Computed values

According to r2SCAN, monoclinic neodymium mercury oxide (Nd2HgO4) [C2/m] (at a temperature of 600 K) has a frequency below which heat is carried in 100 nm grains (50%) of 52 cm-1 and a frequency below which heat is carried in 100 nm grains (90%) of 154 cm-1. According to r2SCAN, Y2Si3O3N4 melilite(201) surface has a surface energy of 1.80 J/m2. At the r²SCAN+rVV10 level, the trigonal MgBr2(0001)/cubic BP(111)A interface, coincidence cell 3 shows a shortest distance across of 3.36 Å and an interface dipole of -0.179 eV. At the r²SCAN+U level, CoPtF6 [R-3] (at 300 K) shows a median free path (heat carriers) of 31 nm, a median speed (heat carriers) of 2.7 km/s and a median lifetime (heat carriers) of 10 ps. According to r2SCAN, orthorhombic Ca-Ir-Pd-Sn compound Ca2IrPdSn4 [Amm2] has a permittivity at 633 nm (ε1) of 0.90 and a permittivity at 633 nm (ε2) of 16. At the r2SCAN level, cubic manganese zinc carbide (Mn3ZnC) [Pm-3m] shows a strongest Raman line efficiency of 0 ×10⁻⁹ per cm per sr and a total Raman efficiency of 0 ×10⁻⁹ per cm per sr. At the r²SCAN with HSE06 band edges level, Si on S's site in Ag2BeSiS4 [I-4] (in the growth that favours it most) (remark: further charges may be stable) shows a formation energy with Fermi level in mid gap of 4.23 eV. According to r2SCAN, Pt2AlCrO8 [Immm] (at 600 K) has a median speed (heat carriers along the worst direction) of 2.4 km/s and a median lifetime (heat carriers along the worst direction) of 9.6 ps. At the r2SCAN level, a largely disordered Ba3Al gate electrode on a-ZrO2, with 2 O/nm² at the interface (remark: a learned potential made the glass; this method failed its lab check) shows an effective work function of 3.369 eV. At the HSE06 + SOC level, negative charge carriers (e⁻) in anti-Ruddlesden–Popper Ba4As2O [I4/mmm] shows a highest power factor over relaxation time (300 K) of 2.5 ×10¹⁰ W/(m K² s), a highest power factor over relaxation time (600 K) of 6.6 ×10¹⁰ W/(m K² s) and a highest power factor over relaxation time (900 K) of 11 ×10¹⁰ W/(m K² s). According to PET-MAD-S 1.6+D3(BJ) (machine-learned potential), tetragonal BSi2P [I-42d] has a lowest optical phonon at the zone centre (negative if imaginary) of 212.4 cm⁻¹. According to r2SCAN, cubic Mg-Ta-Ni compound MgTaNi4 [F-43m] has a nearest neighbours (Ni–Ni) of 2.36 Å, a nearest neighbours (Mg–Ni) of 2.77 Å and a nearest neighbours (Ta–Ni) of 2.77 Å. According to r2SCAN, trigonal Zr-Pd-Mn-Al compound Zr2PdMn3Al2 [P3m1] (biaxial ε∥ = +1.6%, (10-10) plane) has a calculated band gap of 0.00 eV. According to AM05, cubic Ag-La-Y-Al compound AgLaYAl [F-43m] has an energy of formation of -0.28 eV/atom. At the HSE06 level, monoclinic CrSiTeO8 [P2_1/c] shows a calculated least direct gap of 3.70 eV and a calculated band gap with spin-orbit coupling of 3.63 eV. According to r2SCAN, Cu3AsSe4 [P-43m] (at 1 GPa) has a lowest optical phonon at the zone centre (negative if imaginary) of 60.94 cm⁻¹. According to r²SCAN-L, cubic lanthanum scandium nitride (LaSc3N4) [P-43m] has a calculated smallest direct gap of 2.234 eV. At the r2SCAN level, tetragonal Ca-Y-Pt compound Ca2YPt2 [P4/mbm] shows a permittivity at 633 nm (ε1) of -2.0 and a permittivity at 633 nm (ε2) of 17. According to r2SCAN, NaTlOsF6 [P312] has a mean electron mass of 18.00 m_e. According to r2SCAN, SrAl2O4 [P63] has an electrons per atom (filled shells, Al 3p) of 0.7, a band centre from the valence band top (filled shells, Al 3p) of -2.80 eV, an electrons per atom (filled shells, O 2p) of 5.3 and a band centre from the valence band top (filled shells, O 2p) of -1.80 eV. At the r²SCAN+rVV10 shifted to the HSE06 gap level, orthorhombic K2Hg3Ge2S8 [Aea2] shows a calculated onset above band gap of 0.93 eV, an onset of direct absorption at 10 per μm of 3.63 eV, a direct absorption at 589 nm of 0.00 per μm and an efficiency of an ideal solar cell 0.5 μm thick by direct absorption of 1.8 %. According to r²SCAN+rVV10, FrHgAmSe3 [Cmcm] has a net moment of 1.00 μB/atom. At the HSE12s level, ZrSi2 [Cmmm] (remark: doubtful: it includes the strain energy of another functional's geometry) shows an energy relative to the Cmcm structure of 107.8 meV/atom. According to r2SCAN, pyrochlore Pb2Rh2O7 has a distance to the next valence band of 0.00 eV.